crystal, space group, functional, relative total energy (Cm phase taken as zero) [meV/atom]
SrRh2SiGe, "P4/nmm, no. 129", r²SCAN, 91.53